First-principles data

- Mn3SeI7 (P3m1): r2SCAN+U+rVV10 theoretical band gap with spin-orbit coupling 0.00 eV
- ZrZnSr2S5 (#36): r2SCAN meta-GGA energy above hull 20 meV/atom, cohesive energy 4.74 eV/atom, density 3.96 g/cm³
- Rb2AgNiF6 (Fm-3m): AM05 magnetic moment 0.10 μB per atom
- PtCoF6 (#163), at a temperature of 600 K: r2SCAN+U frequency below which heat is carried (50%) 54 cm-1, frequency below which heat is carried (90%) 160 cm-1
- Ga2TeSeS (#9): r2SCAN+rVV10 hole mass (at 5° from c) 0.46 m_e, hole mass (at 5° from the normal to the bc plane) 1.8 m_e, hole mass (along b) 1.9 m_e
- AgPd4Co (#123): r2SCAN meta-GGA plasma frequency 5.37 eV, rms Fermi velocity 4.57 ×10⁵ m/s, resistivity times mean free path 9.02 ×10⁻¹⁶ Ω m², lowest plasma frequency 2.60 eV, highest plasma frequency 6.31 eV, resistivity times mean free path along best axis 6.47 ×10⁻¹⁶ Ω m²
- C9H6N12S4Zn4 (#160): r2SCAN+rVV10 and r2SCAN strongest Raman line 76 cm-1, strongest Raman line percent of area 12, strongest Raman line efficiency 100 ×10⁻⁹ per cm per sr, total Raman efficiency 880 ×10⁻⁹ per cm per sr, mean electronic permittivity 3.19
- O interstitial defect at the TiSi2 (C54)(010) / Si(001) interface, 0.67×10¹⁴ cm⁻²: r2SCAN meta-GGA (remark: an idealized interface; this method failed its lab check) shift of the electron barrier (doped less clean) 0.00 eV
- AlScLa2S6 (#14), at a temperature of 300 K: r2SCAN meta-GGA lattice thermal conductivity within one 100 nm grain (a) 1.6 W/(m K), lattice thermal conductivity within one 100 nm grain (b) 1.7 W/(m K), lattice thermal conductivity within one 100 nm grain (c) 1.9 W/(m K)
- Ga2AlMoSc2 (#12): DFT (PBEsol) longitudinal speed of sound in a polycrystal 6.037 km/s, transverse speed of sound in a polycrystal 3.469 km/s, elastic Debye temperature 443.6 K
- GaMn2ScGe(001) slab (#107): r2SCAN meta-GGA surface energy 1.45 J/m²
- rock salt scandium phosphide: r2SCAN meta-GGA electrons per atom (filled shells, Sc 3d) 1.8, electrons per atom (filled shells, P 3p) 4.1, band centre from the Fermi level (filled shells, P 3p) -2.57 eV